Compound  Space group  Theory  Mass per unit volume [g/cm³]  E<sub>hull</sub> (compound itself excluded from the hull) [meV per atom]  Cohesive energy E<sub>c</sub> [eV per atom]
Tl<sub>2</sub>Li<sub>2</sub>GeTe<sub>4</sub>  Fmm2  r2SCAN+rVV10  6.37  20  2.97